First-principles data

compound & space group & functional & result \\
\hline
CoEuGe3 & I4mm & r2SCAN meta-GGA & conventional cell volume 180.8 Å³; number of formula units Z 2 \\
BiZnRb & P4/nmm & DFT-LDA & conventional cell volume (6 atoms) 182.1 Å³ \\
NiMoTi2 & Cmmm & HSE06 hybrid DFT & conventional cell volume 116.5 Å³; number of formula units Z 2; volume per atom 14.56 Å³ \\
Ag4MgBa & Cmmm & r2SCAN meta-GGA & conventional cell volume (Z = 2) 279.2 Å³ \\
skutterudite Ru4SrSb12 & - & r2SCAN meta-GGA & conventional cell volume (Z = 2) 818.7 Å³ \\
RbCsI2 & P4/mmm & DFT (PBEsol) & conventional cell volume (4 atoms) 174.6 Å³ \\
GeSnO4 & Cmmm & PBEsol+U & conventional cell volume (12 atoms) 133.2 Å³ \\
Ga3InZn & I4mm & r2SCAN meta-GGA & conventional cell volume (Z = 2) 194.3 Å³ \\
YSH & P-6m2 & DFT (PBEsol) & conventional cell volume (Z = 1) 43.67 Å³; volume per atom 14.56 Å³ \\
Ir3ThNaSi3 & P4/nmm & r2SCAN+rVV10 & conventional cell volume (16 atoms) 284.8 Å³ \\
hexagonal-diamond Ge & P63/mmc & PET-OMAD-S (machine-learned potential) & conventional cell volume 91.08 Å³; number of atoms in the cell 4 \\
tetragonal LaC2 & I4/mmm & MACE-MPA-0 (machine-learned potential) & conventional cell volume 103.0 Å³; number of atoms in the cell 6 \\
SiTi & I-4m2 & DFT-LDA & conventional cell volume 60.19 Å³; number of formula units Z 2; volume per atom 15.05 Å³ \\
ZnBaSbTe4 & Cmce & r2SCAN meta-GGA & conventional cell volume (Z = 8) 2132 Å³; volume per atom 38.08 Å³ \\
Al2PtIr & P4/mmm & MACE-MPA-0 (machine-learned potential) & conventional cell volume (4 atoms) 56.77 Å³; volume per atom 14.19 Å³ \\
Co2La3Si2 & Pbcm & r2SCAN meta-GGA & conventional cell volume (Z = 4) 589.1 Å³ \\
ZrTaSi2 & Pm & MACE-MPA-0 (machine-learned potential) & conventional cell volume (16 atoms) 262.1 Å³ \\
CH3NH3PoI3 & Pm & r2SCAN meta-GGA & conventional cell volume (Z = 1) 257.3 Å³; volume per atom 21.44 Å³ \\
wurtzite GaN & - & CHGNet 0.3.0+D3(BJ) (machine-learned potential) & conventional cell volume (4 atoms) 45.89 Å³ \\
Bi4P3Se & Pm & r2SCAN meta-GGA & conventional cell volume (Z = 1) 214.3 Å³ \\
CdAgLaP2 & P3m1 & DFT (PBEsol) & conventional cell volume 107.8 Å³; number of formula units Z 1 \\
Ga7P3As4 & R3m & PET-OMAD-S (machine-learned potential) & conventional cell volume (hexagonal axes) 905.3 Å³; number of formula units Z 3; volume per atom 21.56 Å³ \\
α-Al2O3 & R-3c & r2SCAN meta-GGA & conventional cell volume (hexagonal axes) 254.4 Å³; number of atoms in the cell 30 \\
rock-salt PbTe & Fm-3m & DFT (PBEsol) & conventional cell volume 267.4 Å³; number of atoms in the cell 8 \\
3R-TaSe2 & - & HSE06+D3(BJ) & conventional cell volume (hexagonal axes) 183.9 Å³; number of atoms in the cell 9 \\
LiNa2C16Te & R-3m & r2SCAN meta-GGA & conventional cell volume (hexagonal axes, Z = 3) 762.6 Å³ \\
Sn2ScKO6 & P4/mmm & DFT (PBE) & conventional cell volume 131.9 Å³; number of atoms in the cell 10 \\
MnSO3·H2O & C2 & r2SCAN+U & conventional cell volume (Z = 4) 366.7 Å³ \\
Al2Ga3N3P2 & Cm & PET-OMat-S (machine-learned potential) & conventional cell volume 290.8 Å³; number of atoms in the cell 20 \\
ZrHfLu4N6 & C2/m & r2SCAN meta-GGA & conventional cell volume 304.0 Å³; number of formula units Z 2 \\
Th2OsZn & P21/m & r2SCAN meta-GGA & conventional cell volume 195.6 Å³; number of atoms in the cell 8 \\
CoMgGe & P4/nmm & DFT (PBEsol) & conventional cell volume (6 atoms) 90.36 Å³; volume per atom 15.06 Å³ \\